Calculated properties

C14H18O3 (space group P1) was studied in r2SCAN+rVV10, where its n-type DOS effective mass equals 7.5 mₑ, its effective conduction band density of states (300 K) equals 5.2e+20 cm^-3, its energy difference between the first and second conduction bands equals 0.10 eV, its effective hole mass equals 42 mₑ, its density of states effective mass of holes equals 16 mₑ and its effective valence band density of states (300 K) equals 1.5e+21 cm^-3.

Within r²SCAN, LiAgZnF6 (space group P4_2nm) is found to have an n-type DOS effective mass of 28 mₑ, an effective conduction band density of states (300 K) of 3.8e+21 cm^-3, an energy difference from the first conduction band to the next with the same spin of 0.00 eV, an effective hole mass of 11 mₑ, a density of states effective mass of holes of 11 mₑ and an effective valence band density of states (300 K) of 9e+20 cm^-3.

Within r2SCAN+U, K2MoO2(PO4) (space group Fmm2) is found to have an n-type DOS effective mass of 8.3 mₑ, an effective conduction band density of states (300 K) of 6e+20 cm^-3, an energy difference from the first conduction band to the next with the same spin of 0.50 eV, an effective hole mass of 12 mₑ, a density of states effective mass of holes of 12 mₑ and an effective valence band density of states (300 K) of 1e+21 cm^-3.

Within r²SCAN, CaO (space group P6_3/mmc) is found to have an n-type DOS effective mass of 1.6 mₑ, an effective conduction band density of states (300 K) of 5.1e+19 cm^-3, an energy difference between the first and second conduction bands of 0.00 eV, an effective hole mass of 1.2 mₑ, a density of states effective mass of holes of 1.6 mₑ and an effective valence band density of states (300 K) of 5.1e+19 cm^-3.

Within r²SCAN, LiSr2Al(CN2)4 (space group C2/c) is found to have an n-type DOS effective mass of 0.94 mₑ, an effective conduction band density of states (300 K) of 2.3e+19 cm^-3, an energy difference between the first and second conduction bands of 0.65 eV, an effective hole mass of 2.3 mₑ, a density of states effective mass of holes of 3.7 mₑ and an effective valence band density of states (300 K) of 1.8e+20 cm^-3.

Hf7SiO16 (space group P1) was studied in r²SCAN, where its n-type DOS effective mass equals 6.9 mₑ, its effective conduction band density of states (300 K) equals 4.5e+20 cm^-3, its energy difference between the first and second conduction bands equals 0.04 eV, its effective hole mass equals 7.5 mₑ, its density of states effective mass of holes equals 7.4 mₑ and its effective valence band density of states (300 K) equals 5.1e+20 cm^-3.

AuIrSe4 (space group P2/m) was studied in r²SCAN, where its n-type DOS effective mass equals 1.3 mₑ, its effective conduction band density of states (300 K) equals 3.5e+19 cm^-3, its energy difference between the first and second conduction bands equals 0.85 eV, its effective hole mass equals 0.66 mₑ, its density of states effective mass of holes equals 1.1 mₑ and its effective valence band density of states (300 K) equals 2.9e+19 cm^-3.

Sr2FeGe2O7 (space group P21212) was studied in r2SCAN+U, where its n-type DOS effective mass equals 0.44 mₑ, its effective conduction band density of states (300 K) equals 7.3e+18 cm^-3, its energy difference from the first conduction band to the next with the same spin equals 1.65 eV, its density of states effective mass of holes equals 19 mₑ, its effective valence band density of states (300 K) equals 2e+21 cm^-3 and its ΔE to next VB (same spin) equals 1.75 eV.

Within r²SCAN, NaCu3TiS4 (space group P-43m) is found to have an n-type DOS effective mass of 4.1 mₑ, an effective conduction band density of states (300 K) of 2.1e+20 cm^-3, an energy difference between the first and second conduction bands of 0.28 eV, an effective hole mass of 1.0 mₑ, a density of states effective mass of holes of 2.3 mₑ and an effective valence band density of states (300 K) of 9e+19 cm^-3.

Li2CdPuCl8 (space group P2/m) was studied in r2SCAN+rVV10, where its n-type DOS effective mass equals 9.2 mₑ, its effective conduction band density of states (300 K) equals 7e+20 cm^-3, its energy difference from the first conduction band to the next with the same spin equals 0.05 eV, its absolute energy difference between the majority- and minority-spin conduction band edges equals 1.16 eV, its effective hole mass equals 2.3 mₑ and its density of states effective mass of holes equals 3.7 mₑ.

C4H8MnN2O6 (space group C2/c) was studied in r2SCAN+U+rVV10, where its n-type DOS effective mass equals 6.5 mₑ, its effective conduction band density of states (300 K) equals 4.1e+20 cm^-3, its energy difference from the first conduction band to the next with the same spin equals 0.00 eV, its effective hole mass equals 18 mₑ, its density of states effective mass of holes equals 12 mₑ and its effective valence band density of states (300 K) equals 1e+21 cm^-3.

Y2ScAlS6 (space group R3) was studied in r²SCAN, where its n-type DOS effective mass equals 3.6 mₑ, its effective conduction band density of states (300 K) equals 1.7e+20 cm^-3, its energy difference between the first and second conduction bands equals 0.32 eV, its effective hole mass equals 0.83 mₑ, its density of states effective mass of holes equals 0.91 mₑ and its effective valence band density of states (300 K) equals 2.2e+19 cm^-3.

Sb2S3 (space group R-3m) was studied in r2SCAN+rVV10, where its n-type DOS effective mass equals 0.34 mₑ, its effective conduction band density of states (300 K) equals 4.9e+18 cm^-3, its energy difference between the first and second conduction bands equals 0.81 eV, its effective hole mass equals 0.58 mₑ, its density of states effective mass of holes equals 0.77 mₑ and its effective valence band density of states (300 K) equals 1.7e+19 cm^-3.

CaMgSn (space group P2_1/m) was studied in r²SCAN, where its n-type DOS effective mass equals 0.42 mₑ, its effective conduction band density of states (300 K) equals 6.9e+18 cm^-3, its energy difference between the first and second conduction bands equals 0.31 eV, its effective hole mass equals 0.37 mₑ, its density of states effective mass of holes equals 0.56 mₑ and its effective valence band density of states (300 K) equals 1e+19 cm^-3.

Pb(HF2)2 (space group Fddd) was studied in r²SCAN, where its n-type DOS effective mass equals 3.8 mₑ, its effective conduction band density of states (300 K) equals 1.8e+20 cm^-3, its energy difference between the first and second conduction bands equals 0.53 eV, its effective hole mass equals 2.5 mₑ, its density of states effective mass of holes equals 3.7 mₑ and its effective valence band density of states (300 K) equals 1.8e+20 cm^-3.

Cs3TiF8 (space group Cmcm) was studied in r²SCAN, where its n-type DOS effective mass equals 16 mₑ, its effective conduction band density of states (300 K) equals 1.5e+21 cm^-3, its energy difference from the first conduction band to the next with the same spin equals 0.00 eV, its absolute energy difference between the majority- and minority-spin conduction band edges equals 2.55 eV, its effective hole mass equals 18 mₑ and its density of states effective mass of holes equals 9.9 mₑ.

Within r²SCAN, TlPaSiO5 (space group C2/c) is found to have an n-type DOS effective mass of 29 mₑ, an effective conduction band density of states (300 K) of 4e+21 cm^-3, an energy difference between the first and second conduction bands of 0.00 eV, an effective hole mass of 1.8 mₑ, a density of states effective mass of holes of 1.9 mₑ and an effective valence band density of states (300 K) of 6.4e+19 cm^-3.

CsTl2Sb2Cl9 (space group P-3m1) was studied in r2SCAN+rVV10, where its n-type DOS effective mass equals 2.5 mₑ, its effective conduction band density of states (300 K) equals 9.7e+19 cm^-3, its energy difference between the first and second conduction bands equals 0.00 eV, its effective hole mass equals 0.71 mₑ, its density of states effective mass of holes equals 0.84 mₑ and its effective valence band density of states (300 K) equals 1.9e+19 cm^-3.

K2SbF6 (space group P42/mnm) was studied in r²SCAN, where its n-type DOS effective mass equals 4.6 mₑ, its effective conduction band density of states (300 K) equals 2.5e+20 cm^-3, its energy difference from the first conduction band to the next with the same spin equals 0.00 eV, its effective hole mass equals 8.7 mₑ, its density of states effective mass of holes equals 9.7 mₑ and its effective valence band density of states (300 K) equals 7.6e+20 cm^-3.

CsTl2AcCl6 (space group R3) was studied in r2SCAN+rVV10, where its n-type DOS effective mass equals 3.4 mₑ, its effective conduction band density of states (300 K) equals 1.6e+20 cm^-3, its energy difference between the first and second conduction bands equals 0.24 eV, its effective hole mass equals 2.7 mₑ, its density of states effective mass of holes equals 2.5 mₑ and its effective valence band density of states (300 K) equals 9.7e+19 cm^-3.

Within r2SCAN+rVV10, C14H10BrN3 (space group Cc) is found to have an n-type DOS effective mass of 4.6 mₑ, an effective conduction band density of states (300 K) of 2.5e+20 cm^-3, an energy difference between the first and second conduction bands of 0.01 eV, an effective hole mass of 4.2 mₑ, a density of states effective mass of holes of 7.0 mₑ and an effective valence band density of states (300 K) of 4.7e+20 cm^-3.

LiCuVO4 (space group Imma) was studied in r²SCAN, where its n-type DOS effective mass equals 14 mₑ, its effective conduction band density of states (300 K) equals 1.4e+21 cm^-3, its energy difference from the first conduction band to the next with the same spin equals 0.01 eV, its effective hole mass equals 3.2 mₑ, its density of states effective mass of holes equals 2.9 mₑ and its effective valence band density of states (300 K) equals 1.2e+20 cm^-3.

Within r²SCAN, Li4Ti3S8 (space group R-3m) is found to have an n-type DOS effective mass of 1.5 mₑ, an effective conduction band density of states (300 K) of 4.4e+19 cm^-3, an energy difference between the first and second conduction bands of 0.00 eV, an effective hole mass of 0.47 mₑ, a density of states effective mass of holes of 1.4 mₑ and an effective valence band density of states (300 K) of 4e+19 cm^-3.

SrSi2O5 (space group Cmce) was studied in r²SCAN, where its n-type DOS effective mass equals 0.45 mₑ, its effective conduction band density of states (300 K) equals 7.7e+18 cm^-3, its energy difference between the first and second conduction bands equals 0.55 eV, its effective hole mass equals 2.1 mₑ, its density of states effective mass of holes equals 4.0 mₑ and its effective valence band density of states (300 K) equals 2e+20 cm^-3.

LaAgTe2 (space group P-42_1m) was studied in r2SCAN+rVV10, where its n-type DOS effective mass equals 0.35 mₑ, its effective conduction band density of states (300 K) equals 5.3e+18 cm^-3, its energy difference between the first and second conduction bands equals 0.30 eV, its effective hole mass equals 0.55 mₑ, its density of states effective mass of holes equals 0.55 mₑ and its effective valence band density of states (300 K) equals 1e+19 cm^-3.

Within r2SCAN+rVV10, C18H13ClN2O (space group P-1) is found to have an n-type DOS effective mass of 4.8 mₑ, an effective conduction band density of states (300 K) of 2.7e+20 cm^-3, an energy difference between the first and second conduction bands of 0.00 eV, an effective hole mass of 7.2 mₑ, a density of states effective mass of holes of 4.3 mₑ and an effective valence band density of states (300 K) of 2.2e+20 cm^-3.

KMg2ReN4 (space group Pmn2_1) was studied in r²SCAN, where its n-type DOS effective mass equals 3.3 mₑ, its effective conduction band density of states (300 K) equals 1.5e+20 cm^-3, its energy difference between the first and second conduction bands equals 0.00 eV, its effective hole mass equals 4.0 mₑ, its density of states effective mass of holes equals 4.0 mₑ and its effective valence band density of states (300 K) equals 2e+20 cm^-3.

Within r2SCAN+U, ZnNiFe4O8 (space group R3m) is found to have an n-type DOS effective mass of 3.1 mₑ, an effective conduction band density of states (300 K) of 1.4e+20 cm^-3, an energy difference from the first conduction band to the next with the same spin of 0.00 eV, an absolute energy difference between the majority- and minority-spin conduction band edges of 0.47 eV, an effective hole mass of 7.2 mₑ and a density of states effective mass of holes of 15 mₑ.

Cs2YPuSe4 (space group P2/m) was studied in r2SCAN+rVV10, where its n-type DOS effective mass equals 6.8 mₑ, its effective conduction band density of states (300 K) equals 4.4e+20 cm^-3, its energy difference from the first conduction band to the next with the same spin equals 0.14 eV, its absolute energy difference between the majority- and minority-spin conduction band edges equals 0.60 eV, its effective hole mass equals 0.74 mₑ and its density of states effective mass of holes equals 0.69 mₑ.

C5H5O2N3 (space group P2_1/m) was studied in r2SCAN+rVV10, where its n-type DOS effective mass equals 2.4 mₑ, its effective conduction band density of states (300 K) equals 9.2e+19 cm^-3, its energy difference between the first and second conduction bands equals 0.03 eV, its effective hole mass equals 3.5 mₑ, its density of states effective mass of holes equals 3.7 mₑ and its effective valence band density of states (300 K) equals 1.8e+20 cm^-3.

CaLu2O4 (space group Cmcm) was studied in r²SCAN, where its n-type DOS effective mass equals 0.80 mₑ, its effective conduction band density of states (300 K) equals 1.8e+19 cm^-3, its energy difference between the first and second conduction bands equals 0.25 eV, its effective hole mass equals 1.8 mₑ, its density of states effective mass of holes equals 3.6 mₑ and its effective valence band density of states (300 K) equals 1.7e+20 cm^-3.

Within r²SCAN, MgSiF6 (space group R-3) is found to have an n-type DOS effective mass of 0.57 mₑ, an effective conduction band density of states (300 K) of 1.1e+19 cm^-3, an effective hole mass of 10 mₑ, a density of states effective mass of holes of 18 mₑ, an effective valence band density of states (300 K) of 2e+21 cm^-3 and an energy separation ΔE to the next valence band of 0.00 eV.